Calculated properties

* TiTaN3 (P63/mmc, #194): r2SCAN conventional cell volume 135.7 Å³, number of atoms in the cell 10, volume per atom 13.57 Å³
* Ga4P3 (R-3m, #166): LDA volume of the conventional unit cell (hexagonal axes) 351.3 Å³, number of atoms in the cell 21
* Pb3Zn3SeTe5 (P2/m, #10): PBEsol conventional cell volume (Z = 1) 324.9 Å³, volume per atom 27.07 Å³
* Nb2BiO6 (C2/m, #12): MACE-MPA-0 (machine-learned potential) unit cell volume (18 atoms) 264.5 Å³, volume per atom 14.70 Å³
* KLaSiS4 (P21, #4): HSEsol volume of the unit cell (14 atoms) 357.4 Å³
* BaGdMo2N5 (P4/mmm, #123): r2SCAN unit cell volume 120.6 Å³, number of formula units Z 1, volume per atom 13.40 Å³
* LiCrAsCl (P3m1, #156): PBEsol+U unit-cell volume (4 atoms) 71.72 Å³
* NiCu8 (I4/mmm, #139): r2SCAN unit cell volume 203.2 Å³, number of formula units Z 2, volume per atom 11.29 Å³
* YLuHgO2 (I4mm, #107): PBEsol cell volume V (10 atoms) 175.0 Å³
* Sr2SiSe2S2 (Ama2, #40): r2SCAN+rVV10 cell volume V (Z = 4) 731.9 Å³
* Ba4Sn2Bi5 (P2/m, #10): PBEsol unit cell volume 401.6 Å³, number of atoms in the cell 11, volume per atom 36.51 Å³
* YPd5Al2 (I4/mmm, #139): r2SCAN+rVV10 volume of the conventional unit cell (Z = 2) 248.3 Å³, volume per atom 15.52 Å³
* In4AsSb3 (Amm2): PBE unit-cell volume 556.5 Å³, number of formula units Z 2, volume per atom 34.78 Å³
* CuReS2Se2 (P3m1, #156): rev-vdW-DF2 unit-cell volume (Z = 1) 108.6 Å³, volume per atom 18.10 Å³
* Sr2RuGaO6 (Fm-3m, #225): r2SCAN (remark: not the ground state) cell volume 475.3 Å³, number of atoms in the cell 40
* Zn2Sc2O5 (P63/mmc, #194): PBE unit-cell volume (18 atoms) 227.4 Å³, volume per atom 12.63 Å³
* AuAlO2 (I-42d): LDA unit cell volume 197.0 Å³, number of atoms in the cell 16, volume per atom 12.31 Å³
* Al2NP (P-4m2, #115): MACE-MPA-0 (machine-learned potential) (remark: doubtful: it relaxed to a cell whose proportions differ from the given one's by over 8%) volume of the conventional unit cell (Z = 2) 119.4 Å³
* HfNb7N8 (Cmmm): WC conventional cell volume (Z = 2) 345.3 Å³
* ordered Hf0.5Zr1.5Au (P4mm, #99): r2SCAN+SOC cell volume 125.1 Å³, number of atoms in the cell 6, volume per atom 20.86 Å³
* Ca2ZnCdSi2 (C2/m, #12): r2SCAN unit cell volume 535.5 Å³, number of atoms in the cell 24, volume per atom 22.31 Å³
* Nb3WSn2 (Amm2): HSE06 volume of the unit cell (Z = 2) 220.7 Å³, volume per atom 18.39 Å³
* Na2YSbTe4 (P2/m, #10): MACE-MPA-0+D3(BJ) (machine-learned potential) cell volume V (Z = 1) 241.3 Å³
* La6Bi2TeSe3 (C2/m, #12): r2SCAN+rVV10 conventional cell volume (24 atoms) 759.8 Å³, volume per atom 31.66 Å³